1. TiMnFeAl (space group F-43m): DFT-PBEsol average volume per atom 12.3 A^3/atom
2. triclinic Cd2AuAg3O8 (space group P-1): DFT-HSE06 average volume per atom 12.5 A^3/atom
3. AgNCO (space group Cmcm): DFT (LDA) average volume per atom 13.3 A^3/atom
4. orthorhombic SnInAg2Au (space group Fmm2): PET-OMat-S (machine-learned potential) average volume per atom 21.6 A^3/atom